Ba₃Si₆O₉N₄ in P3 was studied in HSE06, where its high-frequency dielectric constant ε∞ equals 3.04, its refractive index n equals 1.74, its optical birefringence equals 0.021, its electronic zero-frequency reflectivity R(0) equals 0.074 and its clamped-ion polarisability equals 29.9 Å³ per formula unit. 1T-TiS₂ was studied in r²SCAN+rVV10, where its hull distance equals 0.0 meV atom⁻¹, its E_coh equals 5.20 eV per atom and its density equals 3.21 g/cm^3. As measured, TiS2 (P-3m1) has a cohesive energy of 4.94 eV per atom (heats of formation) and a density of 3.27 g/cm³ (C6). TiZnO₃ in P1̄ was studied in r2SCAN, where its zinc 3d occupation number per atom equals 9.9, its zinc 3d band centre (filled states only, valence band top at zero) equals -4.15 eV, its titanium 3d occupation number per atom equals 2.0, its titanium 3d band centre (filled states only, valence band top at zero) equals -2.81 eV, its oxygen 2p occupation number per atom equals 5.0 and its oxygen 2p band centre (filled states only, valence band top at zero) equals -2.21 eV. Ag₂PdBa in Cmcm was studied in r2SCAN, where its Re(ε) at 633 nm equals -3.2 and its imaginary permittivity ε″ at 633 nm equals 10. C₁₈H₂₆MgN₈O₁₀S₂ in P1̄ was studied in HSE06, where its calculated band gap Eg equals 4.44 eV. Within r2SCAN, AlV₂C MAX phase (600 K) is found to have a median vg of heat-carrying phonons along the κ_max direction of 2.6 km/s and a median phonon lifetime (heat-carrying modes, κ_max direction) of 9.5 ps. AgPH2S4 in P1 was studied in r2SCAN, where its hull distance equals 17 meV atom⁻¹, its E_coh equals 3.05 eV per atom and its density equals 2.73 g/cm^3. Within r²SCAN+rVV10, the (110) In₃CuSe₅ surface in P1 is found to have a specific surface energy of 0.57 J m-2. La2Nd2O4Se3 in Amm2 was studied in r2SCAN, where its electron effective mass equals 0.26 m0. Within r²SCAN with spin–orbit coupling, enargite Cu₃AsS₄ (remark: The undoped crystal's own electrons and holes change the coefficient by 10 μV/K or more up to 10¹⁸ per cm³ at 300 K, up to 10²⁰ at 600 K and up to 10²⁰ at 900 K, and the second set's often at heavier doping and lower temperature too. Those values, of which some even have their sign reversed, hang on the gap, and on giving electrons and holes the same relaxation time. r2SCAN usually makes a gap too narrow. HSE06 gives these bands a gap of 0.94 eV) is found to have an intrinsic a-axis thermopower at room temperature of -207 μV/K, an intrinsic a-axis thermopower at 600 K of -156 μV/K, an intrinsic a-axis thermopower at 900 K of -118 μV/K, a Seebeck coefficient Sb of the undoped material at room temperature of -243 μV/K, a Seebeck coefficient Sb of the undoped material at 600 K of -50 μV/K and a Seebeck coefficient Sb of the undoped material at 900 K of 49 μV/K. Within r²SCAN with spin–orbit coupling, holes in SnHgAg₂TeS₃ in Cm (remark: The undoped crystal's own electrons and holes change the coefficient by 10 μV/K or more up to 10¹⁹ per cm³ at 300 K, up to 10²⁰ at 600 K and up to 10²⁰ at 900 K, and the second set's often at heavier doping and lower temperature too. Those values, of which some even have their sign reversed, hang on the gap, and on giving electrons and holes the same relaxation time. r2SCAN usually makes a gap too narrow. HSE06 gives these bands a gap of 0.66 eV) is found to have a S at carrier concentration 1e+18 cm⁻³ and T = 600 K of -61 μV/K, a S at carrier concentration 1e+19 cm⁻³ and T = 600 K of 86 μV/K, a S at carrier concentration 1e+20 cm⁻³ and T = 600 K of 262 μV/K and a S at carrier concentration 1e+21 cm⁻³ and T = 600 K of 99 μV/K. NbMnBa₂O₆ in C2/c was studied in r²SCAN+U, where its 44 component of the elastic stiffness tensor in Voigt notation equals 77.6 GPa, its 55 component of the elastic stiffness tensor in Voigt notation equals 75.7 GPa, its 66 component of the elastic stiffness tensor in Voigt notation equals 89.6 GPa, its 15 component of the elastic stiffness tensor in Voigt notation equals 8.0 GPa, its 25 component of the elastic stiffness tensor in Voigt notation equals -20.1 GPa and its 35 component of the elastic stiffness tensor in Voigt notation equals -10.7 GPa. amorphous silicon zirconium oxynitride (Si₀.₇₈Zr₀.₂₂O₀.₇₀₆N₀.₈₆₃) was studied in r²SCAN+rVV10 (remark: a learned potential made the glass), where its mean Born charge of N equals -2.46 e, its mean Born charge of O equals -2.07 e, its mean Born charge of Si equals 3.33 e and its mean Born charge of Zr equals 4.54 e. Fe₅W₃ in P4/mmm was studied in r²SCAN-L, where its magnetization M equals 1.21 μ_B/atom. Within r²SCAN+rVV10, Sc₅SbTe₄ in I4/m is found to have an average QTAIM charge of Sc of 1.53 e, an average QTAIM charge of Sb of -1.79 e and an average QTAIM charge of Te of -1.46 e. Within r2SCAN, Hg₅Pb₃S₇Se in P3m1 is found to have a density of 6.732 g/cm^3, an average distance from each atom to its closest neighbor of 2.647 Å, a lattice constant a of 4.252 Å, a lattice parameter c of 30.36 Å and a mean distance d_avg of the 4 nearest atoms from the Pb site of 2.858 Å.